TaMoS4 (P-6m2); r²SCAN; volume of the unit cell: 118.5 Å³; number of formula units Z: 1
B5AlN6 (R3); PET-MAD-S 1.6 (machine-learned potential); unit cell volume (hexagonal axes): 237.1 Å³; number of formula units Z: 3
anatase titania (I4₁/amd, tetragonal); GGA-PBEsol; unit-cell volume (Z = 4): 136.2 Å³
Mn₂FeCo (P4mm, tetragonal); r²SCAN; cell volume V: 296.4 Å³; number of formula units Z: 6
TiNb₃ (P4/nmm, tetragonal); HSEsol; unit cell volume: 137.6 Å³; number of formula units Z: 2
Zr₂InN (P6₃/mmc, hexagonal); r²SCAN; cell volume: 139.8 Å³; number of atoms in the cell: 8
RbAcS₂ (R-3m, rhombohedral); r2SCAN+rVV10; volume of the conventional unit cell (hexagonal axes, Z = 3): 389.8 Å³; volume per atom: 32.48 Å³
MgTaNi₂ (P4/mmm, tetragonal); LDA; conventional cell volume: 56.02 Å³; number of formula units Z: 1; volume per atom: 14.00 Å³
CsO₃I (R3m, rhombohedral); HSE06; unit-cell volume (hexagonal axes, Z = 3): 316.5 Å³
KMg₂Cd₂As₃ (R-3m, rhombohedral); SevenNet-l3i5 (machine-learned potential); cell volume V (hexagonal axes, Z = 3): 638.0 Å³
Hf3ZrC2 (R-3m); r²SCAN; volume of the conventional unit cell (hexagonal axes): 596.5 Å³; number of atoms in the cell: 36; volume per atom: 16.57 Å³
AgMnBr5 (P1); r2SCAN+U+rVV10; unit-cell volume: 409.9 Å³; number of formula units Z: 2
MgZn2CoF8 (P-1); MACE-MPA-0 (machine-learned potential); cell volume (Z = 1): 145.1 Å³; volume per atom: 12.09 Å³
stannite Ag₂CdSnS₄; GGA-PBEsol; volume of the conventional unit cell: 380.3 Å³; number of atoms in the cell: 16
Nb₈Au (I4/mmm, tetragonal); HISS; unit cell volume: 319.5 Å³; number of formula units Z: 2
platinum monosulfide (PtS) (P4₂/mmc, tetragonal); vdW-DF2; unit cell volume: 83.85 Å³; number of atoms in the cell: 4
SrCaSnS₄ (Ama2, orthorhombic); r2SCAN+rVV10; cell volume (28 atoms): 724.1 Å³
Co₃Ga (P6₃/mmc, hexagonal); r²SCAN; unit cell volume: 91.04 Å³; number of atoms in the cell: 8
Ta₂V₄N₃ (C2/m, monoclinic); r2SCAN+SOC; unit cell volume: 204.8 Å³; number of atoms in the cell: 18
Rh₂BiPS₂ (P2₁, monoclinic); r²SCAN; unit cell volume: 211.8 Å³; number of atoms in the cell: 12
V2Mn3Co (R-3m); r²SCAN; unit cell volume (hexagonal axes, Z = 3): 206.0 Å³
potassium hexachlorohafnate (K₂HfCl₆) (I4/m, tetragonal); r2SCAN+rVV10; cell volume (18 atoms): 484.9 Å³
A15 triniobium aluminide; r2SCAN+D3; volume of the unit cell: 137.0 Å³; number of formula units Z: 2
KLiI₂ (Pna2₁, orthorhombic); r²SCAN; volume of the unit cell: 615.5 Å³; number of formula units Z: 4; volume per atom: 38.47 Å³
ZnGa₂GeN₄ (P-42m, tetragonal); r2SCANh; unit cell volume (Z = 1): 89.84 Å³; volume per atom: 11.23 Å³
Mg₅Pd₄In₄ (I4/m, tetragonal); r²SCAN; volume of the conventional unit cell: 502.3 Å³; number of atoms in the cell: 26
Pr₂Fe₄Ge₅ (Ibam, orthorhombic); GGA-PBE; volume of the conventional unit cell: 770.9 Å³; number of formula units Z: 4; volume per atom: 17.52 Å³
orthorhombic zinc germanium nitride (Pna2₁, orthorhombic); r²SCAN; unit cell volume (16 atoms): 181.6 Å³
Sn2Ge2SSeTe2 (R3m); PET-OMat-S (machine-learned potential); unit cell volume (hexagonal axes, 24 atoms): 662.6 Å³
LiBO2 (Cmc21); r2SCAN+rVV10; unit cell volume (16 atoms): 149.6 Å³
Ta₅O₈ (P4/m, tetragonal); r2SCAN+rVV10; conventional cell volume (13 atoms): 174.7 Å³
BaInO2Cl (P63/mmc); r²SCAN; cell volume (10 atoms): 228.4 Å³